First-principles data

Compound & Symmetry & System & Method & Result \\
\hline
TiGeO$_{4}$ & No. 119 & -2.4% equibiaxial strain in (110) & rigid-ion Morse (force field) & lowest zone-centre optic mode frequency (negative when imaginary) 246.0 cm-1 \\
MgScCuSn & F-43m & on the lattice of MgScPdSn & HSE & lowest zone-centre optic mode frequency (negative when imaginary) 85.02 cm-1 \\
Ir$_{3}$Cr & No. 221 & under uniaxial strain of +2% in the [111] direction & GGA-PBEsol & lowest zone-centre optic mode frequency (negative when imaginary) 116.6 cm-1 \\
Si$_{2}$CN$_{4}$ & No. 41 & - & r²SCAN+D3(BJ)-ATM & lowest zone-centre optic mode frequency (negative when imaginary) 96.09 cm-1; mean high-frequency relative permittivity 3.348; mean long-wavelength refractive index 1.830 \\